First-principles data

| crystal | space group | functional | result |
|---|---|---|---|
| Li2TcN3 | Cmc21 | r²SCAN | unit cell volume 289.9 Å³; number of formula units Z 4 |
| trigonal Sr6Ru3O14 | No. 143 | r²SCAN | unit-cell volume (23 atoms) 357.2 Å³; volume per atom 15.53 Å³ |
| monoclinic MgSn2ZnO4 | No. 6 | MACE-MPA-0 (machine-learned potential) | cell volume (8 atoms) 124.9 Å³ |
| tetragonal In4BiAs2Sb | No. 115 | GGA-PBEsol | unit cell volume (Z = 1) 256.9 Å³; volume per atom 32.12 Å³ |
| orthorhombic Y2Pd2In | No. 71 | r²SCAN | unit cell volume (Z = 2) 220.6 Å³ |
| cubic Zn3Bi2 | No. 224 | GGA-PBEsol | unit cell volume 267.3 Å³; number of formula units Z 2 |
| delafossite CuGaO2 | - | r2SCAN+rVV10 | volume of the conventional unit cell (hexagonal axes, Z = 3) 130.1 Å³ |
| hexagonal MoN | No. 194 | GGA-PBEsol | volume of the conventional unit cell (Z = 4) 79.05 Å³; volume per atom 9.882 Å³ |
| orthorhombic Nb2Pd | No. 69 | r²SCAN | conventional cell volume 201.2 Å³; number of atoms in the cell 12 |
| tetragonal Li3NbO4 | No. 139 | HSE | cell volume (16 atoms) 142.5 Å³ |
| orthorhombic YRe2SiC | No. 63 | RPBE | volume of the unit cell (Z = 4) 317.7 Å³ |
| Cu3PdN | Pm-3m | SevenNet-l3i5 (machine-learned potential) | volume of the conventional unit cell 58.33 Å³; number of formula units Z 1 |